Within DFT-r2SCAN, monoclinic Hg3PbTe4 (Cm, No. 8) is found to have a volume of the unit cell (Z = 2) of 617.9 Å³ and a volume per atom of 38.62 Å³.
Within DFT-r2SCAN, Mg38GeO40 (P2/m) is found to have a volume of the unit cell (79 atoms) of 742.6 Å³ and a volume per atom of 9.400 Å³.
Within DFT-r2SCAN, hexagonal RuTi5 (P63/mmc, No. 194) is found to have a volume of the unit cell of 200.6 Å³ and a number of atoms in the cell of 12.
monoclinic HfCd2O4 (C2/m, No. 12) was studied in DFT-HSE06, where its volume of the unit cell equals 197.5 Å³ and its number of formula units Z equals 2.
hexagonal CuH (P63mc, No. 186) was studied in DFT-PBEsol, where its volume of the unit cell (Z = 2) equals 30.67 Å³.
Within WC, Cr3Si-type PtNb3 is found to have a volume of the unit cell (8 atoms) of 135.9 Å³ and a volume per atom of 16.99 Å³.
monoclinic Pt3ZrGe2Si2 (Pm, No. 6) was studied in MACE-MPA-0 (machine-learned potential), where its volume of the unit cell equals 133.6 Å³ and its number of atoms in the cell equals 8.
Within SevenNet-l3i5 (machine-learned potential), ScTiAg4 (P4/mmm) is found to have a volume of the unit cell of 109.7 Å³ and a number of atoms in the cell of 6.